Simulation summary

Compound	Space group	Theory	Reflectance (450 nm) [%]	Reflectance (550 nm) [%]	Reflectance (633 nm) [%]	Reflectance (650 nm) [%]
Sr2SnBiN (strontium tin bismuth nitride)	No. 123	r2SCAN+rVV10	48	50	57	58
Sr3Pt8Ag	R3m	DFT (r2SCAN)	51	58	63	64
La2MgFeC (lanthanum magnesium iron carbide)	No. 123	DFT (r2SCAN)	54	52	53	54
UCoP2 (uranium cobalt phosphide)	No. 129	DFT (r2SCAN)	47	51	51	51
intermetallic La4IrPd	No. 11	DFT (r2SCAN)	42	54	60	62
W2As3 (tungsten arsenide)	No. 11	DFT (r2SCAN)	45	45	46	46
intermetallic MgHf6Rh5	No. 71	DFT (r2SCAN)	37	47	50	52
Eu3Ga2P4 (europium gallium phosphide)	No. 15	DFT (r2SCAN)	36	33	30	29
Li2Ca	Fd-3m	DFT (r2SCAN)	83	88	89	89
W2Si (tungsten silicide)	No. 140	DFT (r2SCAN)	53	52	51	52
arsenic selenide	No. 163	r2SCAN+rVV10	59	60	56	55
intermetallic LaNi2Sn2	No. 139	DFT (r2SCAN)	35	42	41	41
BaSr2As6 (barium strontium arsenide)	No. 65	r2SCAN+rVV10	37	36	37	37
intermetallic Ca3YAl8	No. 160	DFT (r2SCAN)	60	55	54	54
TaWB3 (tantalum tungsten boride)	No. 63	DFT (r2SCAN)	59	68	69	69
Ca2Mg17	R-3m	DFT (r2SCAN)	85	84	83	83
RbPtGe2 (rubidium platinum germanide)	No. 63	DFT (r2SCAN)	37	46	43	43
intermetallic BaCa2MgZn4	No. 166	DFT (r2SCAN)	56	66	68	69
SbTe2Se6	C2/m	r2SCAN+rVV10	55	51	49	49
intermetallic LaAu2Sn2	No. 11	DFT (r2SCAN)	55	57	55	55
MnCr2MoO8 (manganese chromium molybdenum oxide)	No. 65	r2SCAN+U	21	27	29	28
Hf2SnB	R-3m	DFT (r2SCAN)	52	51	53	53
Zr4GeC2Bi	No. 187	DFT (r2SCAN)	46	52	51	51
In2GaBi	P4/mmm	r2SCAN+rVV10	80	82	83	84
Y6AsTe5	No. 12	r2SCAN+rVV10	18	16	27	30
intermetallic Au2AlSn	No. 11	DFT (r2SCAN)	72	74	74	74
Sc3IrAu2	P4/mmm	DFT (r2SCAN)	28	35	52	55
Y2ScCSb	No. 123	DFT (r2SCAN)	31	33	40	43
intermetallic LaPdAl4	No. 51	DFT (r2SCAN)	61	60	58	58
intermetallic Sr5In4Sn	No. 123	DFT (r2SCAN)	59	51	67	68
La3Zn2Ge4 (lanthanum zinc germanide)	No. 12	DFT (r2SCAN)	52	50	51	52
NbWB2 (niobium tungsten boride)	No. 38	DFT (r2SCAN)	48	51	54	55